Ag$_2$AlAu$_4$Y [R$\bar{3}$m] was studied in r2SCAN meta-GGA, where its R at λ = 450 nm equals 68 %, its R at λ = 550 nm equals 72 %, its R at λ = 633 nm equals 70 % and its R at λ = 650 nm equals 70 %.
Ga$_2$Rh$_3$Sc [P$\bar{3}$m1] was studied in r2SCAN meta-GGA, where its R at λ = 450 nm equals 43 %, its R at λ = 550 nm equals 47 %, its R at λ = 633 nm equals 48 % and its R at λ = 650 nm equals 49 %.
Within r2SCAN meta-GGA, Ge$_3$IrY$_4$ [Pmm2] is found to have a R at λ = 450 nm of 42 %, a R at λ = 550 nm of 44 %, a R at λ = 633 nm of 51 % and a R at λ = 650 nm of 52 %.
Within r2SCAN meta-GGA, RhS$_5$Y$_6$ [C2/m] is found to have a R at λ = 450 nm of 32 %, a R at λ = 550 nm of 34 %, a R at λ = 633 nm of 49 % and a R at λ = 650 nm of 50 %.